DFT results

- HfZr2Pd in P4/nmm: DFT (r2SCAN) volume of the unit cell (8 atoms) 164.3 Å³
- tetragonal LaScSn₆ in P4/mmm, no. 123: DFT (r2SCAN) cell volume V (Z = 1) 207.9 Å³, volume per atom 25.99 Å³
- tetragonal CaAg₃Ga in I4mm, no. 107: DFT (r2SCAN) volume of the unit cell 209.8 Å³, number of formula units Z 2
- orthorhombic HfVTi₂N₄ in Cmmm, no. 65: DFT (r2SCAN) unit-cell volume (16 atoms) 157.5 Å³, volume per atom 9.842 Å³
- WRu3N4 in Pmm2: DFT (r2SCAN) volume of the unit cell 81.22 Å³, number of formula units Z 1, volume per atom 10.15 Å³
- monoclinic As₂Sb₂Se₃Te₃ in Cm, no. 8: PBE+D3(BJ) unit-cell volume (20 atoms) 534.3 Å³
- cubic NaClO₃: hybrid DFT (HSE06) cell volume 290.2 Å³, number of formula units Z 4
- orthorhombic CdSnSCl₂ in Cmcm, no. 63: r2SCAN+rVV10 unit cell volume 492.8 Å³, number of atoms in the cell 20, volume per atom 24.64 Å³
- orthorhombic AcI₃ in Cmcm, no. 63: r2SCAN+D4 conventional cell volume (16 atoms) 665.6 Å³
- monoclinic InGa₂AlSe₆ in C2/c, no. 15: r2SCAN+rVV10 conventional cell volume (40 atoms) 944.4 Å³
- Hf3SeS2 in Cmcm: DFT (r2SCAN) unit cell volume (Z = 4) 425.3 Å³
- L12 ZrPt₃: DFT-PBEsol unit-cell volume (4 atoms) 63.84 Å³